Simulation summary

| compound | space group | theory | unit cell volume [Å³] | number of formula units Z |
|---|---|---|---|---|
| LaScIn | P4/nmm | r2SCAN | 173.4 | 2 |